CsHoZnTe$_{3}$ in #63 by r²SCAN+rVV10 => G-modulus 15.3 GPa, modulus of elasticity 37.6 GPa, Poisson coefficient 0.23, density 5.86 g cm⁻³, K 22.1 GPa, Ranganathan–Ostoja-Starzewski anisotropy index 1.1 [expt.: density 5.847 g/cm³ (orthorhombic, 153 K, calculated from X-ray cell)]
Nb$_{6}$FeRu in #139 by r2SCAN meta-GGA => G-modulus 63.2 GPa, modulus of elasticity 171 GPa, Poisson coefficient 0.35, density 8.89 g cm⁻³, K 191 GPa, Ranganathan–Ostoja-Starzewski anisotropy index 0.13
LaRhGa$_{3}$ in #63 by r2SCAN meta-GGA => G-modulus 52.1 GPa, modulus of elasticity 133 GPa, Poisson coefficient 0.28, density 7.70 g cm⁻³, K 99.8 GPa, Ranganathan–Ostoja-Starzewski anisotropy index 0.14
Cr$_{4}$InGaN$_{2}$ in #187 by r2SCAN meta-GGA => G-modulus 98.6 GPa, modulus of elasticity 239 GPa, Poisson coefficient 0.21, density 6.98 g cm⁻³, K 138 GPa, Ranganathan–Ostoja-Starzewski anisotropy index 0.02
CuSeO3 in Pbca by r2SCAN meta-GGA => G-modulus 32.4 GPa, modulus of elasticity 83.1 GPa, Poisson coefficient 0.28, density 4.93 g cm⁻³, K 52.1 GPa, Ranganathan–Ostoja-Starzewski anisotropy index 3.9
Ca$_{2}$Ir$_{2}$Cu in #71 by r2SCAN meta-GGA => G-modulus 44.4 GPa, modulus of elasticity 116 GPa, Poisson coefficient 0.31, density 8.74 g cm⁻³, K 95.5 GPa, Ranganathan–Ostoja-Starzewski anisotropy index 1.0
KCo$_{4}$P$_{3}$ in #123 by r2SCAN meta-GGA => G-modulus 59 GPa, modulus of elasticity 142 GPa
KNa$_{4}$GeAs$_{3}$ in #62 by r²SCAN+rVV10 => G-modulus 12.9 GPa, modulus of elasticity 33.3 GPa, Poisson coefficient 0.30, density 3.07 g cm⁻³, K 27.2 GPa, Ranganathan–Ostoja-Starzewski anisotropy index 0.86